Computed values

Cu2CrSnS4 [I-42m] by r2SCAN+rVV10 => unit cell volume (Z = 2) 318.6 Å³
Zr2TaCu3 [P4/mmm] by GGA-PBEsol => volume of the unit cell 96.15 Å³, number of formula units Z 1
Zn2SnSeS3 [Cm] by r²SCAN => cell volume V 327.0 Å³, number of formula units Z 2
Li2CaF4 [P4/nmm] by r²SCAN => conventional cell volume 148.8 Å³, number of atoms in the cell 14